Simulation summary

compound & space group & system & method & remark & result \\
\hline
CdCuF$_{4}$ & #140 & - & DFT (r2SCAN) & - & distance to the next valence band of its spin 0.00 eV \\
triclinic MnC10O2N8H8 & P-1, no. 2 & - & hybrid DFT (HSE06) & - & electronic permittivity 3.01; refractive index 1.74; birefringence 0.548; reflectance below the gap 0.072; electronic polarisability 29.6 Å³ per formula unit \\
Al$_{3}$Co$_{2}$ & #139 & - & hybrid DFT (HSE06) & - & calculated band gap 0.0 eV \\
WMn2AlB4 & Pmmm & - & HISS & - & calculated band gap 0.0 eV \\
Ga$_{2}$ZnIr$_{4}$Ni & #123 & - & DFT (r2SCAN) & - & elastic constant (C11) 414 GPa; elastic constant (C12) 147 GPa; elastic constant (C13) 199 GPa; elastic constant (C33) 361 GPa; elastic constant (C44) 134 GPa; elastic constant (C66) 77.6 GPa \\
gallium arsenide & #136 & - & r2SCAN+rVV10 & - & isochoric specific heat at 298 K 0.321 J/(g K) \\
BiCuS & P1 & - & r2SCAN with spin–orbit coupling & The undoped crystal's own electrons and holes change the coefficient by 10 μV/K or more up to 10²¹ per cm³ at 300 K, up to 10²¹ at 600 K and up to 10²¹ at 900 K, and the second set's often at heavier doping and lower temperature too. Those values, of which some even have their sign reversed, hang on the overlap, and on giving electrons and holes the same relaxation time. r2SCAN can close a real gap. HSE06 gives these bands no gap & undoped Seebeck coefficient with scattering by density of states (300 K) -7 μV/K; undoped Seebeck coefficient with scattering by density of states (600 K) -20 μV/K; undoped Seebeck coefficient with scattering by density of states (900 K) -27 μV/K \\
SnInAg$_{5}$ & #123 & - & DFT (r2SCAN) & - & energy of formation 0.1 eV per atom \\
a-Zr$_{0.7}$Ta$_{0.3}$O$_{2.15}$ on top of 4H-SiC & - & - & DFT (r2SCAN) & a learned potential made the glass & insulator density 5.855 g/cm³; insulator's optical permittivity 4.236 \\
Zr6C2NS3 & C2/m & - & DFT (r2SCAN) & - & field gradient Vzz (C) 0.27 ×10²¹ V/m²; field gradient's asymmetry (C) 0.00; field gradient Vzz (N) 0.34 ×10²¹ V/m²; field gradient's asymmetry (N) 0.07; quadrupole coupling size (N) 0.168 MHz; highest NQR line (N) 0.129 MHz \\
CaLaPt & P4/mmm & - & DFT (r2SCAN) & - & reflectance (450 nm) 35 %; reflectance (550 nm) 64 %; reflectance (633 nm) 62 %; reflectance (650 nm) 62 % \\
Cu2HgSiSe3S & Cm & at 300 K & DFT (r2SCAN) & - & frequency below which heat is carried (50%) 23 cm-1; frequency below which heat is carried (90%) 78 cm-1 \\
AcCsS$_{2}$ & #166 & - & r2SCAN+rVV10 & - & gap slope with pressure -37.4 meV/GPa; calculated gap slope with log volume 1.43 eV; calculated least direct gap slope with log volume 2.02 eV; hydrostatic bulk modulus 38.4 GPa \\
Zr$_{3}$C$_{2}$Bi & #194 & - & DFT (r2SCAN) & - & states at the Fermi level per eV per atom of its element (Zr 4d) 0.43; states at the Fermi level per eV per atom of its element (C 2p) 0.063; states at the Fermi level per eV per atom of its element (Bi 6s) 0.022; states at the Fermi level per eV per atom of its element (Bi 6p) 0.41 \\
(C$_{8}$H$_{12}$N$_{2}$)(C$_{2}$H$_{2}$O$_{4}$) & #2 & - & r2SCAN+rVV10 & - & electron density of states mass 5.3 m_e; effective density of conduction states at 300 K 3.1e+20 per cm³; distance to the next conduction band 0.60 eV; hole mass 4.7 m_e; hole density of states mass 6.4 m_e; effective density of valence states at 300 K 4.1e+20 per cm³ \\
Os$_{2}$Re & #63 & - & DFT (r2SCAN) & - & energy of formation -0.1 eV per atom \\